Hf1 Nb1 S4 (space group P2/m) was studied in MS-B86bl (remark: doubtful: it includes the strain energy of another functional's geometry), where its E_f equals -1.17 eV atom⁻¹.
Within r2SCAN meta-GGA, the (331) surface of Ag1 Rh1 Sm2 (space group Fm-3m) is found to have a work function φ of 3.05 eV.
Within r2SCAN meta-GGA, YPtBi (space group F-43m) is found to have an E_f of -1.17 eV atom⁻¹.
O6 Pb1 Te1 Ti1 (space group P-31c) was studied in r2SCAN meta-GGA, where its in-plane (ab) hole effective mass equals 0.91 m₀ and its m*_h,∥c equals 0.48 m₀.
Within r2SCAN meta-GGA, Pt1 Sc1 Si3 (space group P2/m) is found to have a second-order elastic constant C46 of 8.6 GPa.
beryllium fluoride (BeF2) (space group Ia-3d) was studied in r²SCAN0, where its net magnetic moment μ equals 0.00 μ_B/atom.
Within r²SCAN with HSE06's shift, 23.7TiO2–3.1La2O3–73.2TeO2 glass (mol%) (remark: a learned potential made the glass) is found to have a calculated Tauc bandgap E_g of 3.695 eV and a refractive index at 633 nm of 2.185.
Within r²SCAN+rVV10 with HSE06 band edges, an O_Se center in Mg2 P2 Se6 (space group R-3) (optimal growth conditions for forming the defect) (remark: further charges may be stable) is found to have an E_form at the VBM (q = 0) of 1.01 eV.
The (110) surface of Ca3 In4 Ni4 (space group I-43m) (Ni termination above CaNi2In2) was studied in r2SCAN meta-GGA, where its work function φ equals 3.80 eV.
Within r²SCAN+rVV10, Rb2Cu2ZrTe4 (space group C222) is found to have a volume per atom of 31.2 Å³/atom.
In3Ga2Al2Sb7 (space group R3m) was studied in DFT (PBEsol), where its lowest q = 0 optical phonon frequency ν_opt (minus sign if imaginary) equals 22.44 1/cm.
Within r2SCAN meta-GGA, Cu3TaTeSe2S (space group Cm) (at 300 K) is found to have a size of cubic forces relative to harmonic forces in per cent for classical thermal motion of 19, a four-phonon percentage of the total scattering rate of heat-carrying phonons of 8 and a percentage contribution of tunneling to thermal conductivity of 1.